HSE12 run on NbGa (Cmcm) finished: cell volume (Z = 4) = 130.6 Å³